Task: estimate the DFT-r2SCAN result for Y5As4S (space group Immm).
Answer: volume-specific absorption cross-section σ_abs/V of a small sphere in H₂O (400–700 nm) 10 μm²/μm³ and volume-specific absorption cross-section σ_abs/V of a small sphere in H₂O (700–1350 nm) 10 μm²/μm³